r2SCAN + spin-orbit coupling gives electrons in LaNbO4 (space group I41/a) a peak thermoelectric power factor per relaxation time at 300 K of 20 ×10¹⁰ W/(m K² s), a peak thermoelectric power factor per relaxation time at 600 K of 31 ×10¹⁰ W/(m K² s) and a peak thermoelectric power factor per relaxation time at 900 K of 31 ×10¹⁰ W/(m K² s).
r²SCAN predicts that GaGeZn₂ (space group R3m) has a D(E) averaged from about 0.2 eV below to about 0.2 eV above EF of 0.358 states/eV per atom, a mean magnitude of the group velocity on the Fermi surface of 11.53 10⁵ m/s, a direction-averaged Drude plasma frequency of 9.117 eV, an intraband plasma energy for polarisation parallel to the basal plane of 8.017 eV, an ωp ∥ c of 10.99 eV and a direction-averaged resistivity scaling figure of merit (ρ0λ) of 7.692 10⁻¹⁶ Ω m².
r2SCAN+rVV10 gives Br₆LiPtRb (space group P312) a V/N of 32.4 Å3/atom.
r²SCAN predicts that BaBrO₂Tl (space group Cmcm) has a hole effective mass along [010] of 2.1 m_0, a mh* (∥ c) of 2.2 m_0 and a hole mass along the a-axis of 5.9 m_0.
LDA gives Al₃GaN₂Sb₂ (space group Cmm2) a V/N of 18.1 Å3/atom.
r2SCAN+rVV10 gives SbSe₄Y₅ (space group Immm) a σ_abs/V for a small spherical nanoparticle in water at λ = 400–700 nm of 28 μm²/μm³ and a σ_abs/V for a small spherical nanoparticle in water at λ = 700–1350 nm of 17 μm²/μm³.
r²SCAN predicts that ordered Sr₀.₈Ca₀.₂Au (space group P4/mmm) (remark: metallic, and in good metals electrons carry most of the heat) has a bulk-to-shear modulus ratio of 2.30, a longitudinal wave speed cL of 2.90 km s⁻¹, a speed of sound (transverse waves) of 1.52 km s⁻¹, an average elastic wave velocity vm of 1.70 km s⁻¹, a θD of 170 K and a minimal lattice thermal conductivity (k_min) of 0.37 W/m-K.
r²SCAN predicts that Bi₃NbO₇ (space group C222₁) has a ρ of 8.44 g/cm3.
a photodiode's simulation (drift-diffusion, with HSE06's gap and carriers and r2SCAN's spectrum) predicts that CeCu₂Se₄Tl₂ (space group C2/m) has a quantum efficiency at a wavelength of 850 nm of 0.00 %.
r2SCAN+rVV10 gives C₁₈H₁₄BrNO (space group P2₁) an oxygen electric field gradient (Vzz) of 12.6 ×10²¹ V/m², an asymmetry parameter of the electric field gradient at O of 0.21, a magnitude of the O quadrupole coupling constant of 7.83 MHz, a highest O NQR frequency of 2.33 MHz, a nitrogen electric field gradient (Vzz) of -7.69 ×10²¹ V/m² and an asymmetry parameter of the electric field gradient at N of 0.14.
r2SCAN+rVV10 predicts that amorphous In55Ga17Zn17Si11 oxide (remark: a learned potential made the glass) has a mass density of 5.989 g/cm3, a Young's modulus E of 103.502 GPa, a mean cationic coordination number ⟨CN⟩ of 4.992, a bond length averaged over all bonds of 2.048 Å and a ΔEf of -1.950 eV per atom.
r²SCAN gives Ba₂MoPdTe₄ (space group P6₃/m) a V/N of 35.2 Å3/atom.
r2SCAN+rVV10 gives amorphous 75HfO₂–21.2Y₂O₃–3.8Nb₂O₅ (mol%) (remark: a learned potential made the glass) a harmonic heat capacity at 100 K of 0.136 J/(g K), a harmonic heat capacity at 150 K of 0.202 J/(g K), a harmonic heat capacity at 200 K of 0.254 J/(g K), a harmonic heat capacity at 250 K of 0.292 J/(g K), a harmonic heat capacity at 300 K of 0.319 J/(g K) and a harmonic heat capacity at 400 K of 0.353 J/(g K).
r²SCAN gives Fe on the Al site (Fe_Al) in a-Al₅₀N₅₀ (mean over sites) (remark: the same calculation in HSE06 failed its lab check in oxides; a learned potential made the glass) a transition level ε(+1/0) measured from the VBM of 0.32 eV, a transition level ε(0/-1) measured from the VBM of 1.71 eV and a transition level ε(-1/-2) measured from the VBM of 2.88 eV.
perturbation theory (r2SCAN) gives BaCu₂Se₄Sn (space group Ama2) an ion-clamped dielectric constant passed to AMSET of 8.7.
r²SCAN gives In₃Ni₁₂Ta (space group P4/mmm) a (ρλ)_max (worst transport axis) of 46.9 ×10⁻¹⁶ Ω m² and a spin polarisation of the current of 20 %.